DFT results

With r2SCAN, we obtain for La₄Mo₆O₁₉ (I23) (remark: the magnetic order is undecided) a total spin moment of 0.00 μB per formula unit. With r2SCAN+U, we obtain for CuMnTeO6 (P42nm) a net magnetic moment of 2.00 μB per formula unit. With r2SCAN, we obtain for LuThAu (Pnma) a total spin moment of 0.00 μB/formula unit. Calculations on Ca₄N₂F (P4/mmm) with r2SCAN yield a net magnetic moment of 1.00 μB per formula unit. Calculations on KNaO (P-43m) with r2SCANh yield a magnetic moment per formula unit of 0.00 μB. With r2SCAN+rVV10, we obtain for VSbO4 (C2/c) a total magnetic moment of 0.00 μB/formula unit. With r2SCAN+rVV10, we obtain for PuOCl₄ (I4/m) a M_tot of 0.00 μB per formula unit. With r2SCAN, we obtain for CoBeB (P-62m) a magnetic moment per formula unit of 0.00 μB. Calculations on WMoCr₂Rh₆ (P2₁/m) with r2SCAN yield a net magnetic moment of 0.00 μB/formula unit. Calculations on MgHgSn₂As₄ (I4̄) with r2SCAN yield a net magnetic moment of 0.00 μB per formula unit. With AM05, we obtain for Fe₆AlSn (P4/mmm) a magnetic moment of 12.08 μB per formula unit. With r2SCAN, we obtain for Sb₂O(SO₄)(TeO₃) (P1̄) a total magnetic moment of 0.00 μB per formula unit. Calculations on Ag₂Se (Pnma) with r2SCAN yield a total magnetic moment of 0.00 μB/formula unit. With rev-vdW-DF2, we obtain for MnPt4Co5 (P4/m) (remark: another spin order may be lower) a magnetic moment per formula unit of 12.80 μB. With PBE+U, we obtain for CsKMn2F6 (P4/mmm) a magnetic moment of 0.00 μB/formula unit. With r2SCAN, we obtain for KGa₂ (Imma) a total magnetic moment per formula unit of 0.00 μB. With HSE06, we obtain for Co2SbO6 (P-31m) a M_tot of 1.00 μB per formula unit. With revTPSS, we obtain for Fe2Pt3Ni3 (Cmmm) (remark: another spin order may be lower) a total spin moment per formula unit of 9.94 μB. With r2SCAN, we obtain for K3LiPr4Pd24O32 (Imm2) (remark: 4f moments left out) a magnetic moment per formula unit of 0.00 μB. Calculations on Na₃PO₄ (P4̄3n) with r2SCAN yield a M_tot of 0.00 μB per formula unit. Calculations on TaSi₂ (I4/mmm) with r2SCAN yield a magnetic moment of 0.00 μB/formula unit. With vdW-DF-cx, we obtain for VPdSi (P63/mmc) a magnetic moment of 0.35 μB per formula unit. With PBEsol+SOC, we obtain for NaLaVO₄ (P4/nmm) (remark: not the ground state) a magnetic moment of 0.81 μB per formula unit. Calculations on CuPd3Ni4 (R-3m) with PBEsol yield a total magnetic moment per formula unit of 3.50 μB. Calculations on LiCd₂InSe₄ (Cm) with r2SCAN yield a net moment per formula unit of 0.00 μB. Calculations on B2 CuZr with HSE06 (remark: doubtful) yield a magnetic moment of 0.80 μB/formula unit. Calculations on L10 NiCu (P4/mmm) with r2SCAN yield a magnetic moment of 0.4 μB/formula unit. With PBEsol, we obtain for Mg5Hg3Sb (P63/mcm) a magnetic moment of 0.00 μB/formula unit. Calculations on Cs2NaMnF6 (Fm-3m) with PBE (remark: another spin order may be lower) yield a total magnetic moment of 4.0 μB per formula unit. Calculations on MgMn₉Zn₂O₁₆ (C2) with r2SCAN (remark: another spin order may be lower) yield a total magnetic moment of 5.01 μB per formula unit. With r2SCAN, we obtain for L12 MnPd3 (Pm-3m) (remark: other calculations of this phase find no net moment) a M_tot of 4.88 μB per formula unit. Calculations on TaVP (Pnma) with r2SCAN yield a total magnetic moment of 0.00 μB/formula unit.